Calculated properties

| Formula | Space group | Theory | E_form [eV/atom] |
|---|---|---|---|
| TmOI | P4/nmm | vdW-DF-cx | -2.9 |